Calculated properties

Mo3Nb [Fm-3m, #225], Mn_Mo (next to 8 Mo), doped with 8.33% manganese | r²SCAN (remark: doubtful) | electronic density of states near the Fermi level (within about 0.4 eV) 0.496 states/eV per atom
BiPd6Pb [Cmmm, #65], Cmmm site ordering | GGA-PBEsol | electronic density of states near the Fermi level (within about 0.4 eV) 0.443 states/eV per atom | energy relative to the P4/mmm ordering 0.540 meV atom⁻¹
α-MoB2 [P6/mmm] | LDA | electronic density of states near the Fermi level (within about 0.4 eV) 0.495 states/eV per atom
Au4LaBa [I-4m2, #119], Zn_Au (site 1 of 2), site fraction 1/20 | r2SCAN+SOC | electronic density of states near the Fermi level (within about 0.4 eV) 0.520 states/eV per atom
InAlGa2Mn2 [Pmm2, #25], ordering with Pmm2 symmetry, 0% of pairs unlike | r²SCAN | electronic density of states near the Fermi level (within about 0.4 eV) 0.477 states/eV per atom | spin polarization P close to the Fermi level -21.98 % | maximum local spin moment 2.709 μB
GaPtV [Cmcm, #63], [010] axis strained uniaxially by -4.5% | HSE06 | electronic density of states near the Fermi level (within about 0.4 eV) 0.293 states/eV per atom | maximum local spin moment 2.220 μB | uniaxial stress (+ tensile, − compressive) -12.22 GPa
Ti7HfN8 [Cmmm, #65], V_Ti (q = 0) (site 3 of 4), 32-atom host supercell | HSE03 | electronic density of states near the Fermi level (within about 0.4 eV) 0.299 states/eV per atom
hP16-WB3, V_W (q = 0) (site 2 of 2), 48-atom host supercell | LDA | electronic density of states near the Fermi level (within about 0.4 eV) 0.154 states/eV per atom
Cu3Ni2Pt [R-3m, #166] | GGA-PBEsol | electronic density of states near the Fermi level (within about 0.4 eV) 1.078 states/eV per atom | spin polarization P close to the Fermi level -26.30 % | G_VRH 71.20 GPa | Young's modulus (Voigt–Reuss–Hill average) 191.5 GPa | C11 324.5 GPa | C12 174.5 GPa
211 MAX phase AlTi2C, Sc_Ti, site fraction 1/16 | revTPSS | electronic density of states near the Fermi level (within about 0.4 eV) 0.417 states/eV per atom
TcSrO3 [Imma, #74], V_O (q = 0) (4-fold site), 30-atom host supercell | HSE06 | electronic density of states near the Fermi level (within about 0.4 eV) 0.383 states/eV per atom
GaFe2AgTe4 [I-42m, #121] | GGA-PBEsol | electronic density of states near the Fermi level (within about 0.4 eV) 0.703 states/eV per atom | maximum local spin moment 2.818 μB
3R-NbS2 | GFN1-xTB (tight binding) | electronic density of states near the Fermi level (within about 0.4 eV) 0.949 states/eV per atom
L12 NbRu3 [Pm-3m] | SG4 | electronic density of states near the Fermi level (within about 0.4 eV) 1.117 states/eV per atom
Fe2NbBa3S9 [P-3m1, #164], at p = 1 GPa | HSE06 | electronic density of states near the Fermi level (within about 0.4 eV) 0.277 states/eV per atom | spin polarization P close to the Fermi level 1.60 % | maximum local spin moment 3.943 μB
IrTi3Hf2 [R-3m, #166] | r²SCAN | electronic density of states near the Fermi level (within about 0.4 eV) 1.214 states/eV per atom | maximum phonon frequency at Γ (simulation cell) 353.8 cm⁻¹